First-principles data

Crystal & Symmetry & Case & Method & Remark & Result \\
\hline
monoclinic PdAgAu$_{4}$ & C2/m & - & r2SCAN meta-GGA & - & ratio of absorption cross-section to particle volume for a small sphere suspended in water at wavelengths of 400 to 700 nm 26 μm²/μm³; ratio of absorption cross-section to particle volume for a small sphere suspended in water at wavelengths of 700 to 1350 nm 4.3 μm²/μm³ \\
Cs2GeTe3O12 & R-3m & - & r2SCAN meta-GGA & - & electron effective mass m* 0.28 m_0 \\
orthorhombic Ca$_{2}$Ni$_{3}$Sn$_{5}$ & Ibam & - & r2SCAN meta-GGA & - & volume per atom 21.0 Å³ per atom \\
orthorhombic KLiUSe$_{3}$ & Cmcm & - & r2SCAN+rVV10 & - & theoretical E$_{gap}$ with SO coupling 0.00 eV \\
monoclinic Cs$_{2}$PaCl$_{2}$F$_{4}$ & C2/m & - & r2SCAN+rVV10 & - & hole effective mass along c 27 m_0 \\
monoclinic Lu$_{2}$GeO$_{5}$ & C2/c & - & r2SCAN meta-GGA & - & B$_{0}$ 88 GPa \\
trigonal PrPm$_{2}$N$_{3}$ & P-3m1 & - & r2SCAN meta-GGA & - & electron effective mass m* 0.12 m_0 \\
alpha-beryllium oxide & - & F replacing O paired with an O vacancy defect & HSE06 hybrid DFT & F_O–v_O(-2) has rearranged away from the named sites & (−/2−) thermodynamic transition level above the valence band edge 8.34 eV; (−/2−) thermodynamic transition level below the conduction band edge 1.23 eV \\
TaNbNiPt & P4mm & - & r2SCAN meta-GGA & - & mean imaginary part of the interband dielectric function from 800 to 2500 nm 33 \\
MgO & Fm-3m & Ga on Mg's site next to Sc on Mg's site & PBE0 & - & E$_{b}$ (($\mathrm{Ga_{Mg}}$–$\mathrm{Sc_{Mg}}$)$^{2+}$ from $\mathrm{Ga_{Mg}}^{+}$ + $\mathrm{Sc_{Mg}}^{+}$, > 0 is attractive) -0.48 eV; E$_{b}$ (($\mathrm{Ga_{Mg}}$–$\mathrm{Sc_{Mg}}$)$^{0}$ from $\mathrm{Ga_{Mg}}^{-}$ + $\mathrm{Sc_{Mg}}^{+}$, > 0 is attractive) 0.62 eV; E$_{b}$ (($\mathrm{Ga_{Mg}}$–$\mathrm{Sc_{Mg}}$)$^{-}$ from $\mathrm{Ga_{Mg}}^{-}$ + $\mathrm{Sc_{Mg}}^{0}$, > 0 is attractive) 0.46 eV \\
Ti2Pd9Pt & P4/mmm & - & r2SCAN meta-GGA & - & plasma frequency 3.44 eV; rms band velocity at the Fermi level 3.00 ×10⁵ m/s; bulk resistivity × electron mean free path 16.2 ×10⁻¹⁶ Ω m²; minimum plasma energy ħω_p 2.08 eV; largest principal value of ω$_{p}$ 3.94 eV; ρλ product along the best axis 12.8 ×10⁻¹⁶ Ω m² \\
amorphous Ge30As11Se52S7 & - & - & r2SCAN+rVV10 & a learned potential made the glass & density ρ 4.208 g/cm3; Young's modulus E 19.834 GPa; mean number of nearest neighbours 2.689; mean nearest-neighbour bond distance 2.384 Å; ΔE$_{form}$ -0.171 eV/atom \\
Na3BrCl2 & P-3m1 & - & r2SCAN meta-GGA & - & electron effective mass m* 0.39 m_0 \\
monoclinic Ta$_{2}$V$_{3}$C$_{4}$ & C2/m & - & r2SCAN meta-GGA & - & average atomic basin volume of tantalum from Bader analysis 13.7 Å3; average atomic basin volume of vanadium from Bader analysis 8.3 Å3; average atomic basin volume of carbon from Bader analysis 10.8 Å3 \\
Ga2SbSe4 & P4/nnc & Se vacancy & r2SCAN+rVV10 with HSE06 band edges & - & zero-phonon line for hole capture in charge state -2 1.27 eV; lattice relaxation energy for hole capture by the -2 charge state 0.48 eV; mean phonon energy ħω for hole capture at q = -2 15 meV; lower bound to the Huang-Rhys S factor for hole capture at a centre in charge state -2 32.6; classical barrier height E$_{b}$ for nonradiative h⁺ capture at q = -2 0.32 eV; photoluminescence peak energy for radiative recombination of a valence-band hole with the defect in charge state -2 0.79 eV \\
tetragonal Mg$_{3}$HfPd$_{12}$ & P4/mmm & - & r2SCAN meta-GGA & - & free-carrier plasma energy without interband screening 4.32 eV; smallest principal Drude plasma energy ħω_p 3.73 eV; solar energy absorption of an opaque layer 38 %; T$_{lum}$ (film thickness 10 nm) 19 %; width of the photon-energy range with hyperbolic dispersion 0.00 eV; mean imaginary part of the interband dielectric function from 800 to 2500 nm 34 \\